Calculated properties

Task: estimate the r²SCAN result for AlCo5Ni4 [P3m1].
Answer: electronic density of states near the Fermi level (within about 0.2 eV) 0.750 states/eV per atom, spin polarization around the Fermi energy -59.74 % and largest local magnetic moment (spin contribution) 1.895 Bohr magnetons

Task: estimate the r²SCAN result for ScFeNi2C [P4/mmm].
Answer: Fermi-level DOS projected onto Sc 3d orbitals (per eV per Sc atom) 0.29, Fermi-level DOS projected onto Fe 3d orbitals (per eV per Fe atom) 0.50, Fermi-level DOS projected onto Ni 3d orbitals (per eV per Ni atom) 0.53 and Fermi-level DOS projected onto C 2p orbitals (per eV per C atom) 0.32

Task: estimate the r²SCAN result for Zr6FeAu2 [P-62m].
Answer: N(EF) 1.04 per eV per atom

Q: What does r²SCAN give for a (1 0 0)-oriented orthorhombic magnesium silicon nitride surface [Pna2_1]?
A: The CBM depth below vacuum (semi-local functional) is 0.92 eV and the surface ionization energy (IE) calculated with a semilocal XC functional is 5.68 eV.

Q: What does r2SCAN+rVV10 give for HgCdS2 [P3m1]?
A: The formation energy from the elements is -0.49 eV/atom.

Task: estimate the PBEsol+DMFT at 600 K with a fixed double counting result for full-Heusler Co2FeAl.
Answer: magnetic-ion contribution to the states at the poorer edge of the DMFT gap (0 if there is no gap or a wide band sets it) 0.00 % and mean persistent Fe moment (DMFT) 2.57 Bohr magnetons

Task: estimate the HSE06 result for a neutral As vacancy (site 2 of 4) in In6GaAs7 [I-4m2] (28-atom cell, from the pure elements) (remark: doubtful: it includes the strain energy of another functional's geometry).
Answer: formation energy E_f 2.94 eV

Q: What does r2SCAN+rVV10 give for orthorhombic PdS2(001) with a NiAs-type RhTe(10-10) overlayer?
A: The smallest cross-interface atomic separation is 3.19 Å and the interfacial dipole is -0.02 eV.

Q: What does SevenNet-0 (machine-learned potential) give for Sc2ZrO [Cmmm] (remark: doubtful: it relaxed to a cell whose proportions differ from the given one's by over 8%)?
A: The G_VRH is 27.24 GPa, the VRH Young's modulus is 76.78 GPa, the Poisson's ratio (Voigt–Reuss–Hill average) is 0.409, the speed of sound (longitudinal, polycrystalline) is 6.241 km s⁻¹, the speed of sound (shear waves, polycrystal) is 2.443 km s⁻¹ and the Debye temperature ΘD from the average sound velocity is 315.0 K.

Task: estimate the r²SCAN result for BaYb6Si7O24 [P2_1/m].
Answer: ⟨V_Bader⟩(Ba) 25.1 Å^3, ⟨V_Bader⟩(Yb) 12.6 Å^3, ⟨V_Bader⟩(Si) 2.8 Å^3 and ⟨V_Bader⟩(O) 15.5 Å^3

Task: estimate the r²SCAN result for Fe3GaSi2 [P6/mmm].
Answer: minimum iron–silicon bond distance d_min 2.40 Å and minimum iron–gallium bond distance d_min 2.46 Å

Task: estimate the r²SCAN result for TaB [Cmcm].
Answer: superconducting Tc (mu* = 0.10) 0.00 K and superconducting Tc (mu* = 0.16) 0.00 K

Task: estimate the r2SCAN + spin-orbit coupling result for C8H18N4O4 [P21/c].
Answer: valence-band spin splitting 0.00 meV, spin-splitting parameter α of the valence band 0.00 eV Å, conduction-band spin splitting Δc 0.00 meV and spin-splitting coefficient αCB 0.00 eV Å

Task: estimate the HSE06 + spin-orbit coupling result for the junction between MgSe and Hg0.625Cd0.375S0.75Se0.25 on a (001) GaSb substrate.
Answer: conduction band step from MgSe to Hg0.625Cd0.375S0.75Se0.25 -1.944 eV, valence band step from Hg0.625Cd0.375S0.75Se0.25 to MgSe -0.781 eV, calculated Eg(MgSe) 3.363 eV and calculated Eg(Hg0.625Cd0.375S0.75Se0.25) 0.638 eV

Task: estimate the r²SCAN result for chalcopyrite CuGaSe2 [I-42d].
Answer: heat capacity per unit mass at 300 K 0.328 J g⁻¹ K⁻¹

Q: What does PET-OMat-S (machine-learned potential) give for Nb5MoCo4 [P4/mmm] (-0.5% biaxial strain in the (001) plane) (remark: doubtful: it relaxed to a cell whose proportions differ from the given one's by over 8%)?
A: The mean atomic volume is 15.2 A^3/atom.

Task: estimate the r2SCAN+rVV10 result for C5H12O4 [I-4].
Answer: splitting of the top two valence bands 0.00 eV

Q: What does HSE06, on the structure from r2SCAN+U give for AlCrO2(OH)2 [Pm]?
A: The electronic contribution to the dielectric constant is 3.71.

Q: What does r2SCAN+U give for LuPu2O4 [Fd-3m]?
A: The principal EFG component Vzz at the Lu site is 1.56 ×10²¹ V/m², the electric field gradient asymmetry η at the lutetium nucleus is 0.75, the absolute value of the nuclear quadrupole coupling constant of lutetium is 131 MHz, the highest ν_NQR(Lu) is 26.5 MHz, the principal EFG component Vzz at the O site is -0.95 ×10²¹ V/m² and the electric field gradient asymmetry η at the oxygen nucleus is 0.04.

Q: What does r²SCAN give for LuScAs2O8 [I-4m2] (+1.5% shear strain between [001] and [100])?
A: The εs is 11.6.

Task: estimate the HSE06 result for RbGeI3 [Pna21].
Answer: calculated Eg 1.96 eV

Q: What does r²SCAN give for ordered spinel Li2NiMn3O8?
A: The shear modulus is 74 GPa and the Young's modulus is 189 GPa.

Q: What does r2SCAN+rVV10 with HSE06 band edges give for the Tl(10-10)/WSe2 monolayer contact (remark: this method failed a lab check: a barrier's change between two contacts, against spectra)?
A: The Schottky barrier height for electrons is 0.480 eV and the Schottky barrier height for holes is 1.27 eV.

Task: estimate the r2SCAN+rVV10 with HSE06 band edges result for interstitial H in Na3SiSe4 [P21/c] (in the growth that favours it most).
Answer: defect formation energy at the valence band maximum (q = +1) 0.19 eV, defect formation energy at the valence band maximum (q = 0) 1.04 eV and defect formation energy at the valence band maximum (q = -1) 2.17 eV